Q: What does r²SCANh give for MgBeTe2 (I-42d)?
A: The formation enthalpy is -0.77 eV atom⁻¹.

Q: What does r2SCAN meta-GGA give for HoNb3O6 (#182)?
A: The formation enthalpy is -3.01 eV atom⁻¹.

Q: What does r²SCAN+rVV10 give for Sr3Se2S (Immm)?
A: The formation enthalpy is -2.42 eV atom⁻¹.

Task: estimate the r2SCAN meta-GGA result for Ba4In3 (#166).
Answer: formation enthalpy -0.46 eV atom⁻¹

Q: What does DFT-LDA give for NaInAs (P-1)?
A: The formation enthalpy is -0.37 eV atom⁻¹.

Task: estimate the r²SCAN+U result for Ba4CePu3O12 (Cm).
Answer: formation enthalpy -3.39 eV atom⁻¹

Q: What does r2SCAN meta-GGA give for Ta2VSiC4 (#156)?
A: The formation enthalpy is -0.09 eV atom⁻¹.

Q: What does DFT (PBE) give for Nb3Se5Cl7 (#11) (remark: it relaxed far from the starting structure)?
A: The formation enthalpy is -1.04 eV atom⁻¹.

Task: estimate the r²SCAN+U result for Sr3Cr2Ge3O12 (#230).
Answer: formation enthalpy -2.56 eV atom⁻¹

Task: estimate the MS2 result for 9R-barium ruthenate (#166).
Answer: formation enthalpy -1.96 eV atom⁻¹

Task: estimate the r2SCAN meta-GGA result for Fr2Rb3F6 (C2/m).
Answer: formation enthalpy -2.54 eV atom⁻¹

Q: What does HSE06 hybrid DFT give for NbRu3 (#194) (remark: doubtful: it includes the strain energy of another functional's geometry)?
A: The formation enthalpy is -0.19 eV atom⁻¹.

As measured, KI (Fm-3m) has a formation enthalpy of -78.88 kcal/mol (298 K).
Q: What does r²SCAN+rVV10 give for KI (Pm-3m)?
A: The formation enthalpy is -1.65 eV atom⁻¹.

Task: estimate the r2SCAN meta-GGA result for Sc5S6 (#12).
Answer: formation enthalpy -2.21 eV atom⁻¹

Q: What does DFT (PBEsol) give for HfMoSiC3 (#156)?
A: The formation enthalpy is 0.11 eV atom⁻¹.

Q: What does r2SCAN meta-GGA give for CaZnF5 (C2/c)?
A: The formation enthalpy is -2.87 eV atom⁻¹.